Simulation summary

Co6NiRh (space group P-6m2); r2SCAN meta-GGA; unit cell volume 89.36 Å³; number of formula units Z 1